Computed values

Within HSE06, a Nd-on-Ga antisite defect in barium neodymium gallium oxide (BaNdGaO4) [P2_12_12_1] (remark: 4f levels left out) is found to have a (2+/+) charge transition level above the VBM of 0.62 eV, a (2+/+) charge transition level below the CBM of 4.85 eV, a (+/0) charge transition level above the VBM of 0.63 eV, a (+/0) charge transition level below the CBM of 4.84 eV, a (0/2-) charge transition level above the VBM of 4.51 eV and a (0/2-) charge transition level below the CBM of 0.96 eV.

barium copper tin selenide [Ama2] (at 300 K) was studied in r2SCAN+rVV10, where its κ_L equals 1.3 W/(m K), its lattice thermal conductivity without isotope scattering equals 1.3 W/(m K), its κ_L at 100 nm grain size equals 0.88 W/(m K), its lattice thermal diffusivity (D_lat) equals 0.86 mm²/s, its C_V equals 1.53 MJ/(m³ K) and its heat-capacity-weighted anharmonic linewidth (% of frequency) equals 4.6.